Compound, Space group, Method, Result
monoclinic SnSbTe3, P21/m, r²SCAN+rVV10, cell volume V 325.6 Å³; number of atoms in the cell 10
triclinic Si2BrF7, P1, rev-vdW-DF2, cell volume V 188.3 Å³; number of formula units Z 1
triclinic ZrS2I2, P-1, r²SCAN+rVV10, unit cell volume 308.8 Å³; number of atoms in the cell 10; volume per atom 30.88 Å³
tetragonal TiNbMo6, P4/mmm, r2SCAN, unit cell volume (8 atoms) 127.1 Å³
HgZn2F6, Pnnm, r2SCAN, unit cell volume 235.6 Å³; number of formula units Z 2
trigonal Hf3SnS5Se3, P3m1, PET-OMAD-S+D3(BJ) (machine-learned potential), unit cell volume 258.1 Å³; number of formula units Z 1
Cs3Bi2Br9, P-3m1, r2SCAN, cell volume 555.5 Å³; number of formula units Z 1; volume per atom 39.68 Å³
monoclinic Ba2CaAg2S4, C2/m, r2SCAN, unit-cell volume 444.0 Å³; number of formula units Z 2; volume per atom 24.67 Å³
rhombohedral Na6Au7, R-3m, r2SCAN, "cell volume (hexagonal axes, Z = 3) 815.5 Å³; volume per atom 20.91 Å³"
tetragonal Ba3GeO5, P4/ncc, r2SCAN, volume of the unit cell (Z = 4) 628.9 Å³; volume per atom 17.47 Å³
tetragonal NbRu2Co, P4/mmm, PBE, unit cell volume (4 atoms) 55.48 Å³; volume per atom 13.87 Å³
TiRh, Cmcm, r2SCAN, unit cell volume (16 atoms) 235.4 Å³
tetragonal Au3SnSb2, I4/mmm, SG4, volume of the conventional unit cell 268.7 Å³; number of formula units Z 2
rhombohedral Mo2GaC, R3m, r2SCAN, "unit cell volume (hexagonal axes, Z = 3) 157.7 Å³"
CoPb2, I4/mcm, SevenNet-0 (machine-learned potential), conventional cell volume 257.7 Å³; number of atoms in the cell 12
orthorhombic Rb2Ag2HfO4, C222, PBEsol, unit cell volume 369.3 Å³; number of atoms in the cell 18
orthorhombic Hf5ZrSn2Ge, Amm2, r2SCAN, cell volume V (18 atoms) 382.0 Å³
triclinic TlInCl4Br2, P1, HSE06+D3, volume of the unit cell (Z = 1) 242.4 Å³
hexagonal Y3PtPd2In3, P-62m, r2SCAN, conventional cell volume (9 atoms) 196.2 Å³
orthorhombic Mg2TiS4, Imma, rev-vdW-DF2, unit cell volume 566.7 Å³; number of atoms in the cell 28
BeSiS3, P42/mnm, r2SCAN, volume of the unit cell (20 atoms) 377.8 Å³
hexagonal TiSe, P63/mmc, PBEsol, conventional cell volume 65.92 Å³; number of formula units Z 2
trigonal KAgPbF6, P312, r²SCAN+SOC, cell volume V 169.1 Å³; number of atoms in the cell 9; volume per atom 18.79 Å³
Co10NiIr, P3m1, PBE, cell volume V (Z = 1) 136.1 Å³